Simulation summary

Compound	Symmetry	Theory	m*$_{cond}$ (electrons, HSE06 bands) [m_0]
Ca6 O8 Sn1	Fm-3m	a thermal average over PBEsol's bands (fitted to HSE06's)	0.424